{"compound": "BaPbHf2O6", "space_group": "P4/mmm", "system": "-0.8% biaxial strain in the (001) plane", "method": "PBEsol", "remark": "doubtful", "hole effective mass (harmonic mean over directions) [m_e]": 1.488}
{"compound": "YGaN2", "space_group": "P3m1", "system": "-1.5% biaxial strain in the (11-20) plane", "method": "PBEsol", "bulk modulus B0 [GPa]": 136}
{"compound": "CrTaO4 (chromium(III) tantalate)", "space_group": "Cmmm", "system": "(010) surface plane, 9.8 Å film", "method": "PBEsol", "WF [eV]": 5.36}
{"compound": "ScGa", "space_group": "Cmcm", "method": "PBE", "ρ [g/cm³]": 4.72, "E_compound − E_competing phases [meV per atom]": -16, "cohesive energy [eV atom⁻¹]": 3.98, "density of states at the Fermi energy [per eV per atom]": 0.89}
{"compound": "Cr(IO3)3", "space_group": "P6_3", "method": "r2SCAN", "remark": "the magnetic order is undecided", "maximum on-site magnetic moment [μB]": 2.39, "magnetisation μ0M [T]": 0.18, "FM stabilisation energy against the most favourable competing order [meV per magnetic atom]": 0.0}
{"compound": "cubic barium ruthenium trioxide", "method": "r2SCAN", "total density of states (TDOS) at EF [states/eV per atom]": 0.241, "spin polarization around the Fermi energy [%]": -56.97, "Hill-averaged shear modulus GH [GPa]": 102.1, "VRH-averaged elastic modulus E [GPa]": 255.8, "elastic constant C11 [GPa]": 326.8, "elastic constant C12 [GPa]": 94.87}
{"compound": "HfNbC2", "space_group": "P4/mmm", "method": "optB86b-vdW", "cell volume per atom [Å³ per atom]": 11.8}
{"compound": "Nb2IrPt2Sn3", "space_group": "Imm2", "method": "r2SCAN", "ρ [g/cm³]": 10.38, "cohesive energy [eV atom⁻¹]": 5.53, "density of states at the Fermi energy [per eV per atom]": 0.87}